Calculations on palladium thiophosphate (Pd3P2S8) (space group P-3m1) with HSE06+D3 yield a conventional cell volume (13 atoms) of 283.3 Å³ and a volume per atom of 21.79 Å³. Calculations on SrRh6Sn3P (space group P-6m2) with PET-OMAD-S (machine-learned potential) yield a cell volume (11 atoms) of 187.2 Å³. Calculations on SRO (SrRuO3) (space group Imma) with DFT-r2SCAN yield a volume of the conventional unit cell of 243.8 Å³ and a number of atoms in the cell of 20. With DFT-PBEsol, we obtain for HgZn2Se3 (space group C2) a cell volume (Z = 2) of 262.9 Å³. With DFT-PBE, we obtain for Mg2MnCo (space group P6_3cm) a volume of the conventional unit cell of 386.2 Å³ and a number of atoms in the cell of 24. With DFT-PBEsol, we obtain for SiGe2N4 (space group P2_1/m) a unit cell volume (Z = 2) of 166.0 Å³ and a volume per atom of 11.86 Å³. Calculations on AgIrS2 (space group R3m) with DFT-r2SCAN yield a conventional cell volume (hexagonal axes) of 221.9 Å³ and a number of atoms in the cell of 12. With DFT-PBE, we obtain for SrPbTi2O6 (space group P4/mmm) a cell volume V (Z = 1) of 123.5 Å³ and a volume per atom of 12.35 Å³. Calculations on In2GaP3 (space group P-4m2) with PET-OMAD-S (machine-learned potential) yield a volume of the conventional unit cell (Z = 2) of 282.8 Å³ and a volume per atom of 23.57 Å³. Calculations on B2Al2NAs2P (space group P1) with PET-OMat-S (machine-learned potential) yield a unit-cell volume (8 atoms) of 115.8 Å³. Calculations on WPtAg (space group P4/nmm) with DFT-PBEsol yield a conventional cell volume of 94.03 Å³ and a number of formula units Z of 2. Calculations on GaAl3AsP2Sb (space group Amm2) with DFT-HSE06 yield a unit-cell volume of 370.4 Å³, a number of formula units Z of 2 and a volume per atom of 23.15 Å³.